{"compound": "S₄Se₂TiZr₂", "space_group": "P3m1", "method": "r²SCAN+D3(BJ)", "cell volume V [Å³]": 201.5, "number of atoms in the cell": 9}